* Ce2SiCl2 (space group R-3m, No. 166): r2SCAN+rVV10 V/N 29.5 Å^3/atom
* WP2 (space group Cmc21), (100) surface, ending in WP2 over WP2: r²SCAN work function φ 4.78 eV